Calculated properties

Compound & Symmetry & Case & Functional & Remark & Result \\
\hline
WC-type NbN & P-6m2 & - & r2SCAN + SOC & The undoped crystal's own electrons and holes change the coefficient by 10 μV/K or more up to 10²⁰ per cm³ at 300 K, up to 10²¹ at 600 K and up to 10²¹ at 900 K, and the second set's often at heavier doping and lower temperature too. Those values hang on the overlap, and on giving electrons and holes the same relaxation time. r2SCAN can close a real gap. HSE06 gives these bands no gap & undoped electrical conductivity over relaxation time along the a axis at room temperature 36 ×10¹⁸ per Ω m s; undoped electrical conductivity over relaxation time along the a axis at 600 K 40 ×10¹⁸ per Ω m s; undoped electrical conductivity over relaxation time along the a axis at 900 K 46 ×10¹⁸ per Ω m s; intrinsic electrical conductivity in the c direction divided by the relaxation time at room temperature 24 ×10¹⁸ per Ω m s; intrinsic electrical conductivity in the c direction divided by the relaxation time at 600 K 26 ×10¹⁸ per Ω m s; intrinsic electrical conductivity in the c direction divided by the relaxation time at 900 K 30 ×10¹⁸ per Ω m s \\
orthorhombic FeMg$_{3}$O$_{8}$Si$_{2}$ & Pmc2$_{1}$ & - & r2SCAN+U & - & K/G 1.85; compressional wave velocity 8.11 km s⁻¹; S-wave velocity V$_{S}$ 4.55 km s⁻¹; Debye sound velocity v$_{D}$ 5.06 km s⁻¹; Θ$_{D}$ 688 K; minimum phonon thermal conductivity 2.0 W m⁻¹ K⁻¹ \\
diamond cubic Si & Fd-3m & Sn on Si's site next to interstitial O & DFT-r2SCAN & - & pairing energy (Sn$_\text{Si}^{×}$ + O$_\text{i}^{×}$ → (Sn$_\text{Si}$–O$_\text{i}$)$^{×}$, positive if bound) -0.12 eV \\
tetragonal FePdTi$_{2}$ & P4/mmm & - & DFT-r2SCAN & - & interband part of Im ε(ω) at a photon energy of 3 eV 17; interband part of Im ε(ω) at a photon energy of 5 eV 12 \\
Mn2CuZn9 & P-1 & - & DFT-r2SCAN & - & Zn–Zn nearest-neighbor distance 2.63 Å; minimum copper–zinc bond distance d$_{min}$ 2.64 Å; Mn–Mn nearest-neighbor distance 2.64 Å \\
tetragonal BaCuSb$_{2}$ & P4/nmm & - & r2SCAN+rVV10 & - & calculated bandgap 0.0 eV \\
tetragonal mercurous fluoride (HgF) & I4/mmm & - & DFT-HSE06 & - & calculated lowest direct bandgap 3.64 eV; calculated band-gap energy (incl. SOC) 2.00 eV; calculated direct band gap with SOC 3.69 eV \\
(11$\bar{2}$0)-oriented hexagonal Al$_{5}$W surface & P6$_{3}$22 & 3 Al termination above W$_{2}$Al$_{4}$ & DFT-r2SCAN & - & tensile surface stress τ averaged over in-plane directions 1.3 N/m \\
tetragonal Hf$_{8}$PtRu$_{3}$ & P4/mmm & - & PET-OMat-S (machine-learned potential) & - & bulk modulus K 151 GPa \\
hexagonal ordered VSe$_{1.5}$Te$_{0.5}$ & P$\bar{6}$m2 & at the lattice parameters of Mo$_{2}$Se$_{3}$Te & HSE06+D3(BJ) & - & calculated bandgap 0.0 eV \\
orthorhombic AlGeTa & Fdd2 & - & the Boltzmann equation for a metal (on r2SCAN's electron-phonon coupling, with PBEsol's spin-orbit correction) & - & electron λ$_{mfp}$ (300 K, r2SCAN, any SOC correction applied) 10.4 nm; phonon contribution to the electrical resistivity at room temperature 18.98 micro-ohm cm; r2SCAN resistivity of a square wire of width 8 nm at room temperature, including any spin-orbit correction 37.0 micro-ohm cm; τ$_{Drude}$ (300 K, r2SCAN, SOC-corrected where applicable) 13.5 fs; resistivity anisotropy ρ$_{max}$/ρ$_{min}$ (r2SCAN, with any spin-orbit correction) 1.13; phonon-limited resistivity at room temperature along the most conductive direction (r2SCAN, with any spin-orbit correction) 18.04 micro-ohm cm \\
AgAlSnSe4 & Imma & Sb substituting for Se (next to 1 Ag, 2 Al and 1 Sn), 1 in 16 & DFT-PBEsol & - & substitutional energy 1.8 eV \\
NiAg5In4 & C2/m & +1.2% biaxial strain in the (001) plane & DFT-HSE06 & - & D(E) averaged from about 0.2 eV below to about 0.2 eV above E$_{F}$ 0.360 states/eV per atom; ⟨σ$_{∥}$⟩ (tension positive) 0.964 GPa \\
orthorhombic BeMg$_{3}$SeTe$_{3}$ & Amm2 & - & DFT-r2SCAN & - & polycrystalline shear wave velocity 2.160 km s⁻¹; Θ$_{D}$ (elastic) 234.7 K \\
tetragonal Au$_{3}$FrRb$_{2}$ & P4/mmm & - & r2SCAN shifted to the HSE06 gap & - & calculated optical absorption onset relative to E$_{g}$ 1.38 eV; energy at which direct absorption first reaches 10 per micrometre 2.25 eV; direct contribution to the absorption coefficient at 589 nm 5.5 per μm; theoretical maximum power conversion efficiency of a 0.5 μm thick solar cell from direct absorption 4.1 % \\
monoclinic Ag$_{7}$S$_{5}$ & C2/m & - & DFT-r2SCAN & - & formation energy per atom 0.0 eV per atom \\